First-principles data

Rb3HoTm2O6 in C2/m was studied in HSE (remark: 4f levels left out), where its calculated band gap equals 5.1 eV.
monoclinic C4H2N2O2STl2 in P2_1/c was studied in HSE, where its calculated band gap equals 3.2 eV.
Hf2AlC in P63/mmc (on the lattice of Ta2AlC) was studied in r²SCAN, where its calculated band gap equals 0.0 eV.
Within r²SCAN, hexagonal ScCo3Al6Si2 in P6/mmm is found to have a calculated band gap of 0.0 eV.
Within r²SCAN, ScAl2CON in R3m is found to have a calculated band gap of 1.5 eV.
monoclinic Li2NpHfO6 in P2_1/c was studied in r²SCAN, where its calculated band gap equals 2.1 eV.
Within HSE, monoclinic KBiHgS3 in P2_1/m is found to have a calculated band gap of 2.5 eV.
orthorhombic MnNpO4 in Cmmm was studied in HSE, where its calculated band gap equals 0.7 eV.
Within r2SCAN+rVV10, CH4N2S in Pmc21 is found to have a calculated band gap of 3.7 eV.
Within HSEsol, rhombohedral HgInPTe in R3m is found to have a calculated band gap of 0.0 eV.
Within GGA-PBEsol, tetragonal PdAuMg in I4mm is found to have a calculated band gap of 0.0 eV.
Na2Zn3SnP4 in Cm was studied in HSE, where its calculated band gap equals 1.0 eV.
orthorhombic silica in Ibam was studied in HSE, where its calculated band gap equals 7.6 eV. When SiO2 (phase not stated) is measured, the band gap is 9.0 eV (300 K).
Within HSE, rhombohedral H4SnNCl3 in R3 is found to have a calculated band gap of 3.4 eV.
Within HSE, monoclinic K3La2SmS6 in C2/m (remark: 4f levels left out) is found to have a calculated band gap of 3.4 eV.
Within HSE06 with spin-orbit coupling, AgPbSbS3 in P21/c is found to have a calculated band gap of 1.5 eV. Measurements on it find a band gap of 1.5 eV (freieslebenite).
Within HSE, monoclinic CsVH2Cl8 in C2/m is found to have a calculated band gap of 1.8 eV.
Ta8O13(SO4)8 in R-3 was studied in HSE, where its calculated band gap equals 2.1 eV.
Within HSE, monoclinic Rb2CeU2Se6 in C2/m is found to have a calculated band gap of 0.8 eV.
monoclinic CaO6I2 in C2/c was studied in DD-r2SCANH, where its calculated band gap equals 5.9 eV.
Within OFR2, orthorhombic La2Ta3NbIr4 in C222 is found to have a calculated band gap of 0.0 eV.
Within HSE, trigonal In3NAs2 in P3m1 (at 2 GPa) is found to have a calculated band gap of 0.0 eV.
Within WC, rhombohedral CaZnBr2 in R-3m (on the lattice of CaHgBr2) is found to have a calculated band gap of 1.7 eV.
Within HSE, orthorhombic hexaborane in Cmc2_1 is found to have a calculated band gap of 4.8 eV.